Calculated properties

formula, space group, theory, result
Ba4Bi2O, P21/m, r2SCAN+rVV10, volume of the conventional unit cell 544.7 Å³; number of formula units Z 2
InGeS3, P-31m, r2SCAN+rVV10, cell volume 224.9 Å³; number of formula units Z 2